Simulation summary

When NH4C2HO4 (P21/c, No. 14) is calculated with r2SCAN+rVV10, the volume is 9 Å³ per atom.
When SnAu2Sb (R-3m, No. 166) is calculated with HSE06, the volume is 23 Å³ per atom.
We ran r²SCAN on Pd8Mn2Sb (C2/m, No. 12) and found that its volume is 15 Å³ per atom.
We ran r²SCAN on gamma-brass Ga4Cu9 and found that its volume is 12 Å³ per atom.